Computed values

Cd₃Se₂S (Cc) by DD-r2SCANH with spin-orbit coupling → difference between the lowest direct and fundamental band gaps (E_dir − E_g) in DD-r2SCANH 0.00 eV